DFT results

According to r2SCAN, Zr3Rh2PdIn2Al [Amm2] has an EFG tensor eigenvalue V_zz for In of 8.96 ×10²¹ V/m², an asymmetry parameter of the electric field gradient at In of 0.47, a magnitude of the In quadrupole coupling constant of 167 MHz, a highest-frequency In NQR line of 27.4 MHz, an EFG tensor eigenvalue V_zz for Al of 1.01 ×10²¹ V/m² and an asymmetry parameter of the electric field gradient at Al of 0.26.